Computed values

At the r2SCAN meta-GGA level, the (11-20) surface of Y2PtTe (space group R3m) (6.2 Å film) shows a surface ionization potential of 3.3 eV.
At the r2SCAN meta-GGA level, cubic YScCuGa (space group No. 216) shows a 400–700 nm absorption cross section per volume of a sphere in water in the small-particle limit of 16 μm²/μm³ and a 700–1350 nm absorption cross section per volume of a sphere in water in the small-particle limit of 6.4 μm²/μm³.
At the HSE06 hybrid DFT level, orthorhombic potassium aluminate (space group No. 61) (under biaxial strain of -1.6% in the (001) plane) shows a calculated min. direct gap of 6.002 eV.
According to r2SCAN meta-GGA, tetragonal ScMg₃Pd₄ (space group No. 123) has an ε_2^inter(0.5 eV) of 121, an ε_2^inter(0.75 eV) of 51, an ε_2^inter(1 eV) of 23, an ε_2^inter(1.25 eV) of 16, an ε_2^inter(1.5 eV) of 12 and an ε_2^inter(2 eV) of 10.
According to r2SCAN+rVV10, triclinic Y₆MnBr₁₀ (space group No. 2) has a ⟨μ_spin(Mn)⟩ including induced moments of 3 μB.
At the r2SCAN meta-GGA level, tetragonal Zr₂NbFe₅B₂ (space group No. 127) shows a heat of formation of -0.2 eV per atom.
According to r2SCAN+rVV10 with HSE06 band edges, interstitial H in AuCl (space group I41/amd) has a number of unpaired electrons in the +1 charge state of 0.00, a number of unpaired electrons in the 0 charge state of 1 and a number of unpaired electrons in the -1 charge state of 0.00.
At the r2SCAN meta-GGA level, monoclinic Sc₂RuSi₂ (space group No. 12) shows a first-neighbor distance r(Ru–Si) of 2.34 Å, a distance between nearest silicon atoms of 2.43 Å and a first-neighbor distance r(Sc–Si) of 2.76 Å.
At the r2SCAN meta-GGA level, VCo2Pt8 (space group C2/m) shows a density of states at the Fermi level of 0.91 per eV per atom.
According to DD-r2SCANH, BaCd2F6 (space group Immm) has a calculated min. direct gap of 8.658 eV.
According to PET-MAD-S 1.6 (machine-learned potential), trigonal CsHgInI₆ (space group No. 149) has a wavenumber of the lowest-lying optical phonon at the Brillouin zone centre (negative if imaginary) of 19.39 cm⁻¹.
At the r2SCAN+rVV10 level, monoclinic PbIn₂UCl₈ (space group No. 10) shows an E_above_hull of 96 meV/atom, a cohesive energy E_c of 3.63 eV per atom, a theoretical density of 4.27 g/cm³ and a heat of formation with spin-orbit effects included of -1.526 eV per atom.
At the r2SCAN meta-GGA level, monoclinic NiIrCu₂ (space group No. 12) shows a Drude plasma frequency of 5.04 eV, a Fermi velocity v_F (rms) of 3.97 ×10⁵ m/s, a product of resistivity and mean free path of 8.99 ×10⁻¹⁶ Ω m², a lowest free-carrier plasma energy of 2.82 eV, a ħω_p (max) of 6.54 eV and a ρλ along the most favorable axis of 5.92 ×10⁻¹⁶ Ω m².
According to r2SCAN meta-GGA, Hf3Ni2Ge3 (space group Cmcm) has an ε_2^inter(3 eV) of 13 and an ε_2^inter(5 eV) of 11.
At the r2SCAN meta-GGA level, hexagonal Ca₃Al₅ (space group No. 194) shows a R(450 nm) of 57 %, a R(550 nm) of 58 %, a R(633 nm) of 54 % and a R(650 nm) of 54 %.
According to r2SCAN+rVV10, GaSiS3 (space group P-31m) (at 600 K) has a 3rd-order/2nd-order force ratio in percent for thermal displacements with classical statistics of 21, a percentage of the inverse lifetime of heat-carrying phonons due to four-phonon collisions of 12 and an off-diagonal contribution to lattice thermal conductivity in percent of 16.
At the r2SCAN+rVV10 level, triclinic RePCl₉ (space group No. 2) shows an elastic constant C44 of 7.5 GPa, an elastic constant C55 of 8.2 GPa, an elastic constant C66 of 10.2 GPa, an elastic constant C14 of 0.8 GPa, an elastic constant C15 of -1.2 GPa and an elastic constant C16 of -2.8 GPa.
At the r2SCAN meta-GGA level, DyAlGe (space group Cmcm) shows a CIELAB lightness of 77, a CIELAB a* of 2, a CIELAB yellow-blue coordinate b* of -1 and a C* of 2.
According to r2SCAN+rVV10, BaSr2Bi2 (space group P-3m1) (at 300 K) has a phonon frequency at 50% of cumulative κ_lat (grain size 100 nm) of 35 cm⁻¹ and a phonon frequency at 90% of cumulative κ_lat (grain size 100 nm) of 63 cm⁻¹.
At the r2SCAN meta-GGA level, Zr2PdCu2 (space group P4/mbm) shows a zirconium 4d density of states at the Fermi energy per eV per zirconium atom of 1.30, a palladium 4d density of states at the Fermi energy per eV per palladium atom of 0.20 and a copper 3d density of states at the Fermi energy per eV per copper atom of 0.15.
At the r2SCAN+rVV10 level, amorphous Si95Al5 oxynitride with 85% N (remark: a learned potential made the glass) shows a density (d) of 2.964 g/cm³, a modulus of elasticity of 229.093 GPa, an avg. CN of cations of 4.008, a mean bond length ⟨d⟩ of 1.735 Å and a formation energy E_f of -1.321 eV per atom.
According to HSE06 hybrid DFT, trigonal Li₂HoYTe₄ (space group No. 164) (remark: 4f levels left out) has a calculated direct band gap of 2.44 eV and a calculated E_g (with SOC) of 1.23 eV.
At the r2SCAN meta-GGA level, NiAs-type TiSe (space group P63/mmc) shows an elastic shear modulus of 69.6 GPa, a modulus of elasticity of 162 GPa, a Poisson's ratio σ of 0.16, a theoretical density of 5.83 g/cm³, a bulk modulus −V(∂P/∂V) of 74.8 GPa and a universal anisotropic index of 0.88.
According to r2SCAN meta-GGA, tetragonal YRu₂Ge₂ (space group No. 139) has a heat of formation of -0.7 eV per atom.